* Y2SbTe (#227): OFR2 (remark: doubtful: it includes the strain energy of another functional's geometry) ΔE vs. R-3m order -0.114 meV per atom